{"formula": "rhombohedral Mg4CuAg2", "sg": "#166", "xc": "DFT-r2SCAN", "bulk modulus B [GPa]": 58}